Al2MoO6(1 0 0) slab (space group P4_2/mnm), 3 O termination above Al2Mo, from the bulk band edges
functional: r²SCAN
CBM depth below vacuum: 6.95 eV

Ge4SeSTe2, 2D slab
functional: r²SCAN
remark: doubtful
CBM depth below vacuum: 3.53 eV

Ca2FeGaO5(0 1 0) slab (space group Pnma), a half-occupied layer of O termination above Ca, from the bulk band edges
functional: r2SCAN+U
CBM depth below vacuum: 2.39 eV

6H-Ba3Cr2WO9(10-10) slab (space group P6_3/mmc), 2 O termination above Ba2Cr2O2, from the bulk band edges
functional: r2SCAN+U
CBM depth below vacuum: 2.06 eV

Ca2Ge3O8 (space group C2/m), (110) surface, ending in O over O and CaGe, from the bulk band edges
functional: HSE
CBM depth below vacuum: 3.03 eV

CeRu4P12 (space group Im-3), (211) surface, ending in half a plane of P over P and CeRu2, from the bulk band edges
functional: r²SCAN
CBM depth below vacuum: 4.01 eV

BiF2Cl (space group Cmcm), (001) surface, 3.6 Å film
functional: r²SCAN
CBM depth below vacuum: 4.85 eV

SrCaMgSbP(1 0 0) slab (space group Cmc2_1), SrCaMgSbP termination above SrCaMgSbP, from the bulk band edges
functional: HSE
CBM depth below vacuum: 2.47 eV

BiAs3(0001) slab (space group R-3m), slab thickness = 3.7 Å
functional: WC
CBM depth below vacuum: 4.45 eV

Mg4MnO5(3 1 -2) slab (space group C2/m), Mg4MnO5 termination above Mg4MnO5, from the bulk band edges
functional: r2SCAN+U
CBM depth below vacuum: 0.43 eV

huntite-type yttrium gallium borate(11-23) slab, O termination above 2 O and B, from the bulk band edges
functional: r²SCAN
CBM depth below vacuum: 1.95 eV

BeTl2SiTe4, slab cut parallel to the (100) plane, ~8 Å thick, indexed on the ordered crystal's axes
functional: HSE
CBM depth below vacuum: 4.66 eV

calcium squarate(1 1 0) slab (space group I4_1/amd), slab thickness = 4.9 Å
functional: r²SCAN
CBM depth below vacuum: 3.05 eV

IrGa3(1 0 0) slab (space group P4_2/mnm), 2 Ga termination above Ir, from the bulk band edges
functional: r²SCAN
CBM depth below vacuum: 4.13 eV

double perovskite Cs2AgAuCl6(1 0 0) slab (space group I4/mmm), slab thickness = 10.8 Å
functional: GGA-PBEsol
CBM depth below vacuum: 5.23 eV

TlTmTe2 (space group R-3m), (10-14) surface, ending in Te over TlTm, from the bulk band edges
functional: HSE
remark: 4f levels left out
CBM depth below vacuum: 3.05 eV

rock-salt thulium nitride(1 0 0) slab, TmN termination above TmN, from the bulk band edges
functional: HSE
remark: 4f levels left out
CBM depth below vacuum: 2.85 eV

BiHfSbO6(10-10) slab (space group P-31c), a half-occupied layer of Bi2O4 termination above HfSb, from the bulk band edges
functional: HSE
CBM depth below vacuum: 3.06 eV

Sr2MnTe2F2(2 0 1) slab (space group P-4m2), Mn termination above Te, Sr, a half-occupied layer of F and Te, from the bulk band edges
functional: r²SCAN
CBM depth below vacuum: 2.22 eV

Ge5Si (space group P21), (100) surface, 11.8 Å film, hydrogen-capped
functional: HSE12
CBM depth below vacuum: 3.52 eV

antimony trisulfide, 2D slab, uniaxial ε = +1.6% along the shortest lattice translation
functional: HSE06@PBE
CBM depth below vacuum: 4.02 eV

stannite Cu2CdGeTe4(1 1 0) slab, CdGeTe2 termination above Te, from the bulk band edges
functional: r2SCAN+rVV10
CBM depth below vacuum: 5.00 eV

Al2V2O7(0 0 1) slab (space group C2/c), slab thickness = 9.7 Å
functional: LDA+U
CBM depth below vacuum: 5.19 eV

Lu3AlO6(10-11) slab (space group R-3), a half-occupied layer of Lu termination above O, from the bulk band edges
functional: r²SCAN
CBM depth below vacuum: 0.29 eV

C12H12Br2N2Zn (space group P-1), (10-1) surface, ending in Br (out of H2Br2) over H (out of CH), H, ZnBr (out of ZnCBr), C (out of C2H), half a plane of C2H2, N, CH (out of C2H), N, C (out of ZnCBr), C (out of CH), CH3, CH, C, C2H, CH2, C, H2Br (out of H2Br2) and C, from the bulk band edges
functional: HSE
CBM depth below vacuum: 4.15 eV

thallium chloride(0 0 1) slab (space group Fm-3m), slab thickness = 9.5 Å
functional: TASK
CBM depth below vacuum: 1.17 eV

SrSbO2Cl(0 1 0) slab (space group P2_1/m), slab thickness = 8.3 Å
functional: SCAN+rVV10
CBM depth below vacuum: 2.20 eV

KNd2CuS4(1 0 0) slab (space group Cmcm), KNd2CuS4 termination above KNd2CuS4, from the bulk band edges
functional: HSE
remark: 4f levels left out
CBM depth below vacuum: 3.22 eV

SrTi(BO3)2(10-14) slab (space group R-3), O termination above O and B, from the bulk band edges
functional: HSE
CBM depth below vacuum: 3.09 eV

Ca2ZnAsN(1 0 0) slab (space group P2_1/m), CaN termination above Ca, from the bulk band edges
functional: r²SCAN
CBM depth below vacuum: 1.36 eV

Ca2SbF (space group Cmce), (001) surface, ending in Sb over Ca, from the bulk band edges
functional: r2SCAN+rVV10
CBM depth below vacuum: 2.92 eV

spinel MnSc2Se4(1 1 1) slab, a half-occupied layer of Sc termination above Mn, from the bulk band edges
functional: r²SCAN
CBM depth below vacuum: 3.89 eV